{"compound": "Ta₂V₃Ga", "space_group": "Cm", "method": "r2SCAN", "density [g/cm³]": 10.76, "cohesive energy [eV/atom]": 5.67, "states at Fermi level [per eV per atom]": 0.778}
{"compound": "CdSb₂O₆", "space_group": "P3̄1m", "method": "AM05", "mean electron effective mass [electron masses]": 0.20}
{"compound": "LaTh₂", "space_group": "P4/nmm", "method": "linear response in PBEsol", "electron-phonon coupling λ": 0.70}
{"compound": "Rb₂TiBr₆ (rubidium hexabromotitanate(IV))", "space_group": "Fm3̄m", "method": "HSE06", "theoretical band gap [eV]": 2.60}
{"compound": "α-germanium telluride", "space_group": "R3m", "method": "r2SCAN+rVV10", "static dielectric constant": 82.5}
{"compound": "KNa₂B₃O₆", "space_group": "Cc", "method": "r2SCAN", "electronic permittivity": 2.35, "lowest optical vibration [cm⁻¹]": 72, "highest vibration at Γ, with the longitudinal shift [cm⁻¹]": 1568, "polar coupling factor 1/ε∞ − 1/ε0": 0.286}
{"compound": "B3 zinc oxide", "system": "uniaxial strain ε = -4.5% along [111]", "method": "revPBE", "theoretical smallest direct gap [eV]": 0.589, "experiment": "unstrained ZnO (zinc blende, F-43m): band gap 3.27 eV"}
{"compound": "KTlO", "space_group": "F4̄3m", "method": "r2SCAN+rVV10", "density [g/cm³]": 6.10, "cohesive energy [eV/atom]": 3.04}